Task: estimate the GFN1-xTB (tight binding) result for SnSi3 in Pmm2.
Answer: volume of the unit cell 192.0 Å³ and number of formula units Z 2

Task: estimate the CHGNet 0.3.0 (machine-learned potential) result for La2ReO5 in I4/m.
Answer: volume of the unit cell (Z = 4) 486.9 Å³

Q: What does PET-OMat-S (machine-learned potential) give for Pb2SnS2Se in P3m1?
A: The volume of the unit cell is 164.1 Å³ and the number of formula units Z is 1.

Q: What does HSE give for HfRu2In in Immm?
A: The volume of the unit cell (Z = 2) is 131.9 Å³.